Mg2Sc3CrS8 (R-3m, no. 166), at T = 300 K / r²SCAN / size of cubic forces relative to harmonic forces in per cent for classical thermal motion 18 / percent of heat-carrying phonon scattering due to four-phonon processes 6 / coherence contribution to lattice thermal conductivity in percent 3
CdZn7Se8 (F-43m, no. 216), indium atom occupying a cadmium lattice site / HSE06 (remark: further charges may be stable) / (+1/0) defect level above the top of the valence band 2.19 eV / donor ionization energy (+1/0) 0.02 eV
CsSm(CO3)2 (C2/c), Cs vacancy, in the growth that favours it most / r²SCAN with HSE06 band edges (remark: further charges may be stable) / defect formation energy E^f for a mid-gap Fermi level 0.00 eV
Np3(SH)S5 (Cmc21, no. 36) / HSE06 / theoretical energy band gap 0.3 eV
NdMnAsO (P4/nmm, no. 129) / HSE06 (remark: 4f levels left out) / theoretical energy band gap 1.6 eV
CeRuSbO (P4/nmm, no. 129) / HSE06 / mean atomic volume 20 Å3/atom
YZr2Cu9 (R-3m, no. 166) / r²SCAN / distance between nearest copper atoms 2.49 Å / Y–Cu nearest-neighbor distance 2.89 Å / Zr–Cu nearest-neighbor distance 2.91 Å
bixbyite In2O3 (Ia-3), C on O's site next to interstitial F / PBE0 (remark: C_O–F_i(+3) can rearrange into a lower defect; C_O–F_i(+3) may not be converged; the host may rearrange around C_O(+4); F_i can rearrange into a lower defect) / binding energy for (C_O-F_i)^{+3} from C_O^{+4} + F_i^{-1} (energy cost of separating the pair) 1.27 eV
monoclinic cobalt monogermanide / r²SCAN / averaged Co self-IFC 181 N/m / averaged Ge self-IFC 155 N/m
Ca6Dy4As6S3 (C2/m) / r²SCAN / formation enthalpy -1.8 eV/atom
CsNaTiO3 (Cmcm, no. 63), at T = 600 K / r²SCAN / lattice thermal conductivity along the a axis 2.0 W/mK / LTC along the b-axis 1.2 W/mK / κL,c 4.1 W/mK
Mn5Pt6Ga (Immm, no. 71) / r²SCAN + SOC / MCA constant 0.71 MJ/m³ / anisotropy field Ba 6.3 T / hardness parameter κ 3.33 / upper bound on (BH)_max 16 kJ/m³ / spin magnetisation 0.28 T
MnZr4S8 (F-43m) / r²SCAN / mean atomic volume 23 Å3/atom
YTh3In2 (Fmm2, no. 42) / r²SCAN / modulus of rigidity (G) 23 GPa / Young's modulus 62 GPa
VNi6Si (P4/mmm, no. 123) / r²SCAN (remark: metallic, and in good metals electrons carry most of the heat) / bulk/shear modulus ratio 2.13 / longitudinal wave velocity 6.78 km/s / S-wave velocity VS 3.65 km/s / average sound velocity 4.07 km/s / Debye temperature (ΘD) 551 K / minimum lattice thermal conductivity 1.6 W/mK
AuSnO(BO3) (P-1, no. 2) / r²SCAN+rVV10 / formation enthalpy -1.6 eV/atom
Y4AgBiS8 (R3m), electrons / r²SCAN + SOC / (PF/τ)_max (300 K) 5.9 ×10¹⁰ W/(m K² s) / (PF/τ)_max (600 K) 16 ×10¹⁰ W/(m K² s) / (PF/τ)_max (900 K) 24 ×10¹⁰ W/(m K² s)
Cs3Tl2Br9 (P-3m1, no. 164) / r²SCAN+rVV10 / centre of gravity of the occupied Br 4p states with respect to the top of the valence band -1.07 eV
Cu8Ge3 (C2/m, no. 12) / r²SCAN / theoretical energy band gap 0.0 eV
CaSnF6 (P312, no. 149) / HSE06 / theoretical smallest valence-to-conduction band separation at the same k-point 8.08 eV / theoretical electronic band gap Eg with SOC included 8.02 eV / theoretical direct gap Eg,dir with spin-orbit coupling included 8.07 eV
Zn4HgS4Te (Cm, no. 8) / MS1 / theoretical energy band gap 0.5 eV
BaCeCuSe2S (Cmcm) / HSE06 / theoretical energy band gap 2.0 eV
Ti4Mo3 (C2/m, no. 12) / r²SCAN / single-crystal elastic constant C44 27.2 GPa / single-crystal elastic constant C55 72.7 GPa / single-crystal elastic constant C66 69.5 GPa / single-crystal elastic constant C15 -2.9 GPa / single-crystal elastic constant C25 4.9 GPa / single-crystal elastic constant C35 -3.8 GPa
cubic cobalt(II,III) oxide / r²SCAN+U / theoretical smallest valence-to-conduction band separation at the same k-point 2.48 eV
Nd[B(OH)4](SO4)·2H2O (P21/m, no. 11) / r²SCAN+rVV10 shifted to the HSE06 gap / long-wavelength index of refraction 1.58 / high-frequency dielectric constant ε∞ 2.48 / 589 nm refractive index 1.59 / long-wavelength Δn 0.036 / birefringence at 589 nm 0.038 / Abbe coefficient 81
Al2GeSe (I-42d), Al vacancy / r²SCAN with HSE06 band edges / number of unpaired electrons (q = +1) 0.00 / number of unpaired electrons (q = 0) 1 / number of unpaired electrons (q = -1) 0.00 / number of unpaired electrons (q = -2) 1
In2W3O8 (P63mc, no. 186) / the learned potential PET-MAD, at its own relaxed structure and not DFT's / volume after relaxation with a machine learning potential 12.10 Å3/atom / formation energy ΔEf with structures relaxed and evaluated by a machine-learned interatomic potential -1.815 eV/atom / energy relative to competing phases from a machine-learning potential at its own optimized geometries 127 meV atom⁻¹
Hf5Sn3/Ge(100) stack / r²SCAN / interfacial energy σ 0.21 J m⁻²
AgPbMnBr6 (P312, no. 149) / HSE06 / theoretical Eg (one spin channel) 3.80 eV
PdCo2NiGe2 (P3m1, no. 156), (11-20)-oriented surface, thickness t = 8.0 Å / optB86b-vdW / total magnetic moment per atom 0.3 μB/atom
La4SI5 (C2/m, no. 12) / r²SCAN+rVV10 / real relative permittivity (n² − k²) at 633 nm 0.04 / imaginary dielectric function ε2(633 nm) 4.7
LuFeC2 (Amm2) / r²SCAN / real relative permittivity (n² − k²) at 633 nm 6.5 / imaginary dielectric function ε2(633 nm) 14